Computed values

Within r²SCAN, α-Cs2MoO4 [Pnma] is found to have a S_vib(50 K) of 56.7 J/(mol K), a S_vib(100 K) of 116.9 J/(mol K), a S_vib(200 K) of 196.0 J/(mol K), a S_vib(298 K) of 249.9 J/(mol K), a S_vib(600 K) of 357.7 J/(mol K) and a S_vib(1000 K) of 442.4 J/(mol K). In the lab, Cs2MoO4 (Pnma) shows a standard entropy of 248.4 J/(mol K) (rhombic, 298 K).
CsDyMo2O8 [P2/c, #13] was studied in r²SCAN, where its S_vib(50 K) equals 41 J/(mol K), its S_vib(100 K) equals 103 J/(mol K), its S_vib(200 K) equals 211 J/(mol K), its S_vib(298 K) equals 295 J/(mol K), its S_vib(600 K) equals 473 J/(mol K) and its S_vib(1000 K) equals 617 J/(mol K).
Within r²SCAN, LaRh3 [R-3m, #166] is found to have a S_vib(50 K) of 22.8 J/(mol K), a S_vib(100 K) of 63.6 J/(mol K), a S_vib(200 K) of 122.0 J/(mol K), a S_vib(298 K) of 160.0 J/(mol K), a S_vib(600 K) of 228.4 J/(mol K) and a S_vib(1000 K) of 278.8 J/(mol K).
Within r²SCAN+rVV10, Bi2Se2S [R-3m, #166] is found to have a S_vib(50 K) of 39.5 J/(mol K), a S_vib(100 K) of 95.0 J/(mol K), a S_vib(200 K) of 170.0 J/(mol K), a S_vib(298 K) of 217.5 J/(mol K), a S_vib(600 K) of 303.5 J/(mol K) and a S_vib(1000 K) of 366.5 J/(mol K).